Simulation summary

Calculations on CaAgGe2O6 in C2/c with DFT (r2SCAN) yield an elastic constant (C44) of 40.2 GPa, an elastic constant (C55) of 28.2 GPa, an elastic constant (C66) of 31.1 GPa, an elastic constant (C15) of 20.0 GPa, an elastic constant (C25) of 10.6 GPa and an elastic constant (C35) of 34.2 GPa.
With DFT (r2SCAN), we obtain for V3Mo6Cr2 in C2/m an elastic constant (C46) of -31.5 GPa.
Calculations on Ni5O4(AsO4)2 in C2 with r²SCAN+U yield an elastic constant (C11) of 190 GPa, an elastic constant (C12) of 71.4 GPa, an elastic constant (C13) of 55.1 GPa, an elastic constant (C22) of 232 GPa, an elastic constant (C23) of 65.3 GPa and an elastic constant (C33) of 222 GPa.
Calculations on PdCa₂N in Cmcm with DFT (r2SCAN) yield an elastic constant (C44) of 18.0 GPa, an elastic constant (C55) of 29.1 GPa and an elastic constant (C66) of 33.7 GPa.
Calculations on IrRhFe in P3m1 with DFT (r2SCAN) yield an elastic constant (C11) of 438 GPa, an elastic constant (C12) of 141 GPa, an elastic constant (C13) of 162 GPa, an elastic constant (C33) of 467 GPa, an elastic constant (C44) of 84.7 GPa and an elastic constant (C14) of -39.7 GPa.
Calculations on InMg₅Y₄ in C2/m with DFT (r2SCAN) yield an elastic constant (C46) of -11.6 GPa.
Calculations on Cr₃NaO₈ in C2/m with r²SCAN+U yield an elastic constant (C46) of 6.5 GPa.
With DFT (r2SCAN), we obtain for Au₂Pd₉Sc in P4/mmm an elastic constant (C11) of 205 GPa, an elastic constant (C12) of 157 GPa, an elastic constant (C13) of 151 GPa, an elastic constant (C33) of 210 GPa, an elastic constant (C44) of 74.6 GPa and an elastic constant (C66) of 77.9 GPa.
With DFT (r2SCAN), we obtain for NbZrP in Pnma an elastic constant (C44) of 125 GPa, an elastic constant (C55) of 88.6 GPa and an elastic constant (C66) of 135 GPa.
With DFT (r2SCAN), we obtain for Al₂Ni₄La₃ in C2/m an elastic constant (C11) of 101 GPa, an elastic constant (C12) of 63.3 GPa, an elastic constant (C13) of 68.0 GPa, an elastic constant (C22) of 132 GPa, an elastic constant (C23) of 62.2 GPa and an elastic constant (C33) of 110 GPa.
Calculations on Pd₂Mg₂Y₃ in Cmmm with DFT (r2SCAN) yield an elastic constant (C11) of 77.1 GPa, an elastic constant (C12) of 52.2 GPa, an elastic constant (C13) of 55.8 GPa, an elastic constant (C22) of 83.3 GPa, an elastic constant (C23) of 31.3 GPa and an elastic constant (C33) of 88.3 GPa.
Calculations on Y₃RbF₁₀ in Fm-3m with DFT (r2SCAN) yield an elastic constant (C11) of 154 GPa, an elastic constant (C12) of 66.7 GPa and an elastic constant (C44) of 48.8 GPa.
Calculations on SnGa₂Sc₅ in I4/mcm with DFT (r2SCAN) yield an elastic constant (C11) of 154 GPa, an elastic constant (C12) of 27.7 GPa, an elastic constant (C13) of 60.2 GPa, an elastic constant (C33) of 91.1 GPa, an elastic constant (C44) of 64.0 GPa and an elastic constant (C66) of 50.1 GPa.
With r²SCAN+U, we obtain for GaCrB₂O₆ in R-3 an elastic constant (C11) of 463 GPa, an elastic constant (C12) of 152 GPa, an elastic constant (C13) of 120 GPa, an elastic constant (C33) of 285 GPa, an elastic constant (C44) of 107 GPa and an elastic constant (C14) of 29.1 GPa.
With r²SCAN+rVV10, we obtain for C₁₀H₂₄AlN₃ in P-1 an elastic constant (C11) of 17.1 GPa, an elastic constant (C12) of 6.6 GPa, an elastic constant (C13) of 8.1 GPa, an elastic constant (C22) of 27.7 GPa, an elastic constant (C23) of 8.5 GPa and an elastic constant (C33) of 20.6 GPa.
With DFT (r2SCAN), we obtain for TaLi₃O₄ in P2/c an elastic constant (C46) of -29.3 GPa.